{"compound": "W3Se4S2", "space_group": "P-6m2", "system": "N on S's site", "method": "r2SCAN+rVV10 with HSE06 band edges", "remark": "The perfect crystal gains by a distortion that a defect or a carrier set off in another calculation, so it is probably unstable at 0 K, and these numbers are for the undistorted form", "number of unpaired electrons (q = 0)": 1, "number of unpaired electrons (q = -1)": 0.00}
{"compound": "orthorhombic Rb2MoO2F4", "space_group": "Ama2", "system": "F self-interstitial (F_{i})", "method": "r2SCAN with HSE06 band edges", "number of unpaired electrons (q = +1)": 0.00, "number of unpaired electrons (q = 0)": 1, "number of unpaired electrons (q = -1)": 0.00}
{"compound": "tetragonal Ag2MgGeS4", "space_group": "I-4", "system": "Mg-on-Ag antisite defect (Mg_{Ag}), 2a position with (x, y, z) = (0, 0, 0)", "method": "r2SCAN with HSE06 band edges", "remark": "further charges may be stable", "number of unpaired electrons (q = +1)": 0.00, "number of unpaired electrons (q = 0)": 1}
{"compound": "ZnGeO3 ilmenite", "system": "Sb on the Ge site (Sb_{Ge})", "method": "r2SCAN with HSE06 band edges", "remark": "further charges may be stable", "number of unpaired electrons (q = +1)": 0.00, "number of unpaired electrons (q = 0)": 1}